First-principles data

Compound; Space group; Theory; Result
WRuB; Pnma; DFT-r2SCAN; "Im ε_inter at ħω = 0.5 eV 62; Im ε_inter at ħω = 0.75 eV 51; Im ε_inter at ħω = 1 eV 33; Im ε_inter at ħω = 1.25 eV 25; Im ε_inter at ħω = 1.5 eV 25; Im ε_inter at ħω = 2 eV 29"
Ca₄ZrTa₃N₈; R3̄m; DFT-r2SCAN; "Im ε_inter at ħω = 3 eV 5.7; Im ε_inter at ħω = 5 eV 2.7"
Mn₃Fe₂; R3̄m; DFT-r2SCAN; "Im ε_inter at ħω = 3 eV 13; Im ε_inter at ħω = 5 eV 6.6"
ordered HfGa₁.₅Al₀.₅; Cmmm; DFT-r2SCAN; "Im ε_inter at ħω = 0.5 eV 43; Im ε_inter at ħω = 0.75 eV 39; Im ε_inter at ħω = 1 eV 32; Im ε_inter at ħω = 1.25 eV 28; Im ε_inter at ħω = 1.5 eV 28; Im ε_inter at ħω = 2 eV 23"
YCu₃Zn₂; Cmmm; DFT-r2SCAN; "Im ε_inter at ħω = 3 eV 6.8; Im ε_inter at ħω = 5 eV 7.5"
Ba₂Cu₄SnGe₃; P4̄m2; DFT-r2SCAN; "Im ε_inter at ħω = 3 eV 11; Im ε_inter at ħω = 5 eV 6.7"
MgAu₇Ga₂Bi₂; C2/m; DFT-r2SCAN; "Im ε_inter at ħω = 0.5 eV 138; Im ε_inter at ħω = 0.75 eV 91; Im ε_inter at ħω = 1 eV 55; Im ε_inter at ħω = 1.25 eV 44; Im ε_inter at ħω = 1.5 eV 30; Im ε_inter at ħω = 2 eV 16"
Ba3Au4Ga4; Immm; DFT-r2SCAN; "Im ε_inter at ħω = 3 eV 5.1; Im ε_inter at ħω = 5 eV 6.6"
NiAs-type AlP; P63/mmc; DFT-r2SCAN; "Im ε_inter at ħω = 0.5 eV 2.1; Im ε_inter at ħω = 0.75 eV 1.2; Im ε_inter at ħω = 1 eV 1.3; Im ε_inter at ħω = 1.25 eV 0.82; Im ε_inter at ħω = 1.5 eV 0.43; Im ε_inter at ħω = 2 eV 5.1"
BaAu₂Zn₉; I4₁/amd; DFT-r2SCAN; "Im ε_inter at ħω = 0.5 eV 99; Im ε_inter at ħω = 0.75 eV 62; Im ε_inter at ħω = 1 eV 41; Im ε_inter at ħω = 1.25 eV 41; Im ε_inter at ħω = 1.5 eV 41; Im ε_inter at ħω = 2 eV 28"
Ag₃In₂Ga; Cmcm; DFT-r2SCAN; "Im ε_inter at ħω = 0.5 eV 60; Im ε_inter at ħω = 0.75 eV 46; Im ε_inter at ħω = 1 eV 41; Im ε_inter at ħω = 1.25 eV 33; Im ε_inter at ħω = 1.5 eV 28; Im ε_inter at ħω = 2 eV 17"
Y₃Pt₂Si₄; C2/m; DFT-r2SCAN; "Im ε_inter at ħω = 0.5 eV 66; Im ε_inter at ħω = 0.75 eV 38; Im ε_inter at ħω = 1 eV 25; Im ε_inter at ħω = 1.25 eV 21; Im ε_inter at ħω = 1.5 eV 19; Im ε_inter at ħω = 2 eV 13"
Sr₂Zn₃Ge; Pmm2; DFT-r2SCAN; "Im ε_inter at ħω = 3 eV 6.9; Im ε_inter at ħω = 5 eV 4.7"
ICl₅; Pm; r2SCAN+rVV10; "Im ε_inter at ħω = 3 eV 1.7; Im ε_inter at ħω = 5 eV 5.0"
Ti4Co5Ni; P4/mmm; DFT-r2SCAN; "Im ε_inter at ħω = 3 eV 27; Im ε_inter at ħω = 5 eV 9.5"
LiTiTe₂; P3̄m1; DFT-r2SCAN; "Im ε_inter at ħω = 3 eV 8.3; Im ε_inter at ħω = 5 eV 6.1"